First-principles data

1. Sc3BeBi in Pm-3m: r2SCAN+rVV10 net magnetic moment 0.00 μB/formula unit
2. GdScCu<sub>2</sub>O<sub>2</sub>Te<sub>2</sub> in P4mm, No. 99: AM05+U (remark: another spin order may be lower) net magnetic moment 7.00 μB/formula unit
3. La<sub>3</sub>Sb<sub>5</sub>O<sub>12</sub> in I-43m, No. 217: HSE06 net magnetic moment 0.00 μB/formula unit
4. Al2RuO6 in P42/mnm: r2SCAN net magnetic moment 2.00 μB/formula unit
5. Ta<sub>8</sub>SiBSb<sub>4</sub>H<sub>2</sub> in I422, No. 97: r2SCAN net magnetic moment 0.00 μB/formula unit
6. GaVO<sub>3</sub> in P2<sub>1</sub>/m, No. 11: r2SCAN+U net magnetic moment 0.00 μB/formula unit
7. Fe<sub>13</sub>Si<sub>2</sub> in P-1, No. 2: r2SCAN net magnetic moment 32.49 μB/formula unit
8. La3Co2Ge4 in C2/m: r2SCAN net magnetic moment 0.00 μB/formula unit
9. NbHTe<sub>2</sub> in R3m, No. 160: r2SCAN+rVV10 net magnetic moment 0.00 μB/formula unit
10. Fe2ZnGaAl4 in Cmmm: r2SCAN (remark: the magnetic order is undecided) net magnetic moment 0.00 μB/formula unit
11. Ta<sub>7</sub>S in P4/nmm, No. 129: r2SCAN+rVV10 net magnetic moment 0.00 μB/formula unit
12. TlF in P6<sub>3</sub>/mmc, No. 194: r2SCAN+rVV10 net magnetic moment 0.00 μB/formula unit